r2SCAN predicts that orthorhombic Cs2Al2Si3O10 in Fdd2 has a bulk modulus B of 31 GPa.
r2SCAN predicts that orthorhombic Ti3CrB4 in Pmmm has a bulk modulus B of 216 GPa.
r2SCAN gives LaRh2Zn3 in P6/mmm a bulk modulus B of 118 GPa.
r2SCAN predicts that orthorhombic TiMoAs2 in Pmc2_1 has a bulk modulus B of 143 GPa.